Calculated properties

crystal, space group, functional, stiffness matrix element C13 [GPa], stiffness matrix element C33 [GPa], stiffness matrix element C44 [GPa], largest atomic spin magnetic moment [Bohr magnetons], Poisson's ratio (Hill), longitudinal wave velocity of the polycrystalline aggregate [km/s]
tetragonal Fe8Pt, I4/mmm, PBEsol, 147.8, 256.4, 119.2, 2.498, 0.296, 5.424
tetragonal Rh4CoGa5, P4/mmm, PBEsol, 159.3, 308.1, 87.89, 0.447, 0.328, 5.505